Simulation summary

Fe3Si5 in I4/mcm, double counting: fixed, bands: pbesol, kelvin: 600 by PBEsol+DMFT at 600 K with a fixed double counting → share of the density of states projected onto magnetic ions at the poorer gap edge in dynamical mean-field theory (0 if there is no gap or a wide band sets it) 0.00 %